1. VRe in Pm-3m: r²SCAN reflectivity (450 nm) 55 %, reflectivity (550 nm) 55 %, reflectivity (633 nm) 53 %, reflectivity (650 nm) 53 %
2. potassium lead indium oxide (K2PbIn2O6) in C2/m: DD-RSH-CAM with spin-orbit coupling calculated E_gap 4.60 eV
3. palladium bismuth arsenide (Pd4BiAs2) in P4_2/mnm: r²SCAN Pd 4d partial density of states at the Fermi level per eV per Pd atom 0.24, Bi 6s partial density of states at the Fermi level per eV per Bi atom 0.007, Bi 6p partial density of states at the Fermi level per eV per Bi atom 0.34, As 4s partial density of states at the Fermi level per eV per As atom 0.038, As 4p partial density of states at the Fermi level per eV per As atom 0.38
4. Tl2PbMo2O8 in R-3m: r²SCAN (remark: has imaginary modes) frequency of the most unstable phonon mode -87 cm⁻¹, maximum phonon frequency 943 cm⁻¹, maximum longitudinal phonon frequency at the Gamma point 943 cm⁻¹
5. Zr-Mn-Al compound ZrMn6Al6 in Imm2: r²SCAN mean Zr Bader volume 15.8 Å^3, mean Mn Bader volume 16.3 Å^3, mean Al Bader volume 13.4 Å^3
6. SrNiAl3 in Pnma: r²SCAN λ_dip (reflectance) 510 nm, reflectance at the dip 49 %
7. melt-quenched amorphous Si0.65La0.3Al0.05O1.35N0.317: r2SCAN+rVV10 (remark: a learned potential made the glass) harmonic cV at 100 K 0.197 kJ/(kg K), harmonic cV at 150 K 0.296 kJ/(kg K), harmonic cV at 200 K 0.376 kJ/(kg K), harmonic cV at 250 K 0.442 kJ/(kg K), harmonic cV at 300 K 0.496 kJ/(kg K), harmonic cV at 400 K 0.574 kJ/(kg K)
8. BaSrCdMoO6(0001) surface in R-3, against: GaAs: band alignment (HSE06, as a correction to r2SCAN+rVV10) (remark: about 1.2 eV more on a face of like energy) HSE06 valence band offset (hole barrier) from GaAs at the most stable surface 0.36 eV
9. Ba-Bi compound Ba2Bi3 in Immm: r2SCAN, with independent particles k_film(193 nm) 1.71, n (film, λ = 193 nm) 0.96
10. magnesium beryllium tin arsenide (MgBeSn2As4) in I-4, mobile holes (h⁺): HSE06 + spin-orbit coupling Seebeck coefficient α for a doping density of 1e+18/cm³ at 900 K 631 μV/K, Seebeck coefficient α for a doping density of 1e+19/cm³ at 900 K 436 μV/K, Seebeck coefficient α for a doping density of 1e+20/cm³ at 900 K 250 μV/K, Seebeck coefficient α for a doping density of 1e+21/cm³ at 900 K 110 μV/K
11. barium gallium germanide (Ba3Ga4Ge4) in C2/m: r²SCAN real permittivity ε′ at 633 nm 7.0, imaginary part of the dielectric constant at a wavelength of 633 nm 18
12. lanthanum rhodium antimonide (LaRh6Sb4) in P-6m2: r²SCAN ⟨q_Bader⟩(La) 1.56 e, ⟨q_Bader⟩(Rh) -0.47 e, ⟨q_Bader⟩(Sb) 0.32 e
13. Ca-Nb-Rh compound CaNbRh in P4/nmm: r2SCAN+rVV10 L* value 82, CIELAB red-green coordinate a* -4, yellowness (b*) 6, C* 7
14. AgBi3O2(PO4)2 in P1, substitutional fluorine on the oxygen site, crystallographic site 1a located at 0.82, 0.35, 0.01: r2SCAN with HSE06 band edges (+1/0) level relative to the valence band maximum 2.72 eV, (+1/0) level's depth below the conduction band minimum 1.00 eV
15. niobium cobalt silicide (NbCoSi) in Pnma, (001) face, Nb termination above Si: r²SCAN WF 3.99 eV
16. cobalt chromium selenide (CoCrSe2) in Pmm2, (001) face, Se termination above CoCr: r2SCAN+rVV10 surface energy averaged over both terminations 0.18 J/m², cleavage energy 22.2 meV Å⁻², mean tensile surface stress τ (in-plane average) 0.1 N/m
17. Zr-Au-Bi compound Zr6AuBi in I4/mmm: r²SCAN formation enthalpy -0.23 eV per atom
18. Li4FeSbTe2O12 in P1: r2SCAN+U energy above the convex hull 23 meV per atom, mass density 5.38 g/cm^3, ΔEf with SOC -1.719 eV per atom
19. CaSbS2Br in C2/m: r2SCAN+rVV10 calculated E_gap 1.82 eV
20. magnesium platinum oxide (Mg2PtO4) in Cmmm: HSE mass density 6.619 g/cm^3, mean nearest-neighbour distance 2.045 Å, unit cell dimension a 5.965 Å, b lattice parameter 8.521 Å, c 3.037 Å, mean distance between the magnesium site and the 6 closest atoms 2.134 Å
21. Nb-Pt-Ga compound NbPt9Ga2 in P4/mmm: r²SCAN L* value 83, CIELAB red-green coordinate a* -2, yellowness (b*) 0.00, C* 2
22. cesium chromium uranium oxide (CsCrUO6) in P2_1/c: r2SCAN+U mean local plus induced spin moment per Cr atom 1 Bohr magnetons
23. scandium bismuth telluride (Sc3Bi2Te) in C2/m: r2SCAN+rVV10 unscreened Drude plasma energy 3.53 eV, first (lowest) plasmon energy 15.83 eV, total solar absorptance of an opaque surface 58 %, luminous transmittance of a 10 nm thick film 33 %, spectral extent of optical hyperbolicity 0.00 eV, interband ε2 averaged over 800–2500 nm 8.2
24. CaPb2TeO6 in P2_1/c: r²SCAN E(VB) − E(VB−1) 0.00 eV